{"compound": "MnTi2O5 (manganese titanium oxide)", "space_group": "Cmcm, #63", "system": "300 K", "method": "r²SCAN+U", "phonon thermal conductivity in the a direction inside one 100 nm grain [W/(m·K)]": 5.4, "intragrain lattice thermal conductivity along b for a grain size of 100 nm [W/(m·K)]": 3.9, "lattice thermal conductivity κL of an individual 100 nm crystallite along the c axis [W/(m·K)]": 4.5}
{"compound": "LiBiPd2O4 (lithium bismuth palladium oxide)", "space_group": "P4/nmm, #129", "system": "300 K", "method": "r²SCAN", "phonon thermal conductivity in the a direction inside one 100 nm grain [W/(m·K)]": 8.0, "intragrain lattice thermal conductivity along b for a grain size of 100 nm [W/(m·K)]": 8.0, "lattice thermal conductivity κL of an individual 100 nm crystallite along the c axis [W/(m·K)]": 3.0}
{"compound": "AgMgPO4", "space_group": "I-4", "system": "at 300 K", "method": "r²SCAN", "phonon thermal conductivity in the a direction inside one 100 nm grain [W/(m·K)]": 1.5, "intragrain lattice thermal conductivity along b for a grain size of 100 nm [W/(m·K)]": 1.5, "lattice thermal conductivity κL of an individual 100 nm crystallite along the c axis [W/(m·K)]": 1.4}
{"compound": "TlSmSe2 (thallium samarium selenide)", "space_group": "R-3m, #166", "system": "300 K", "method": "r²SCAN+rVV10", "phonon thermal conductivity in the a direction inside one 100 nm grain [W/(m·K)]": 1.4, "intragrain lattice thermal conductivity along b for a grain size of 100 nm [W/(m·K)]": 1.4, "lattice thermal conductivity κL of an individual 100 nm crystallite along the c axis [W/(m·K)]": 0.80}
{"compound": "CaPdTe (calcium palladium telluride)", "space_group": "P6_3/mmc, #194", "system": "300 K", "method": "r²SCAN", "phonon thermal conductivity in the a direction inside one 100 nm grain [W/(m·K)]": 1.1, "intragrain lattice thermal conductivity along b for a grain size of 100 nm [W/(m·K)]": 1.1, "lattice thermal conductivity κL of an individual 100 nm crystallite along the c axis [W/(m·K)]": 0.67}
{"compound": "Hg2WO4 (mercury(I) tungstate)", "space_group": "C2/c, #15", "system": "300 K", "method": "r²SCAN+rVV10", "phonon thermal conductivity in the a direction inside one 100 nm grain [W/(m·K)]": 1.7, "intragrain lattice thermal conductivity along b for a grain size of 100 nm [W/(m·K)]": 0.79, "lattice thermal conductivity κL of an individual 100 nm crystallite along the c axis [W/(m·K)]": 2.1}
{"compound": "Mo(PO4)F", "space_group": "C2/m, #12", "system": "300 K", "method": "r²SCAN+U", "phonon thermal conductivity in the a direction inside one 100 nm grain [W/(m·K)]": 3.4, "intragrain lattice thermal conductivity along b for a grain size of 100 nm [W/(m·K)]": 5.7, "lattice thermal conductivity κL of an individual 100 nm crystallite along the c axis [W/(m·K)]": 3.0}
{"compound": "Ca2MgS3", "space_group": "P-3m1", "system": "at 300 K", "method": "r²SCAN", "phonon thermal conductivity in the a direction inside one 100 nm grain [W/(m·K)]": 6.6, "intragrain lattice thermal conductivity along b for a grain size of 100 nm [W/(m·K)]": 6.6, "lattice thermal conductivity κL of an individual 100 nm crystallite along the c axis [W/(m·K)]": 7.2}
{"compound": "Li3Sr2C6O6N6F", "space_group": "P6_3/m, #176", "system": "600 K", "method": "r²SCAN", "phonon thermal conductivity in the a direction inside one 100 nm grain [W/(m·K)]": 1.3, "intragrain lattice thermal conductivity along b for a grain size of 100 nm [W/(m·K)]": 1.3, "lattice thermal conductivity κL of an individual 100 nm crystallite along the c axis [W/(m·K)]": 1.2}
{"compound": "Sr2Sn3O8 (strontium tin oxide)", "space_group": "C2/m, #12", "system": "300 K", "method": "r²SCAN", "phonon thermal conductivity in the a direction inside one 100 nm grain [W/(m·K)]": 4.0, "intragrain lattice thermal conductivity along b for a grain size of 100 nm [W/(m·K)]": 5.6, "lattice thermal conductivity κL of an individual 100 nm crystallite along the c axis [W/(m·K)]": 6.2}
{"compound": "Sr2Cu2US5 (strontium copper uranium sulfide)", "space_group": "C2/m, #12", "system": "300 K", "method": "r²SCAN", "phonon thermal conductivity in the a direction inside one 100 nm grain [W/(m·K)]": 0.97, "intragrain lattice thermal conductivity along b for a grain size of 100 nm [W/(m·K)]": 2.2, "lattice thermal conductivity κL of an individual 100 nm crystallite along the c axis [W/(m·K)]": 0.99}
{"compound": "BaB4O7 (barium tetraborate)", "space_group": "Pmn2_1, #31", "system": "600 K", "method": "r²SCAN", "phonon thermal conductivity in the a direction inside one 100 nm grain [W/(m·K)]": 4.6, "intragrain lattice thermal conductivity along b for a grain size of 100 nm [W/(m·K)]": 5.3, "lattice thermal conductivity κL of an individual 100 nm crystallite along the c axis [W/(m·K)]": 5.2}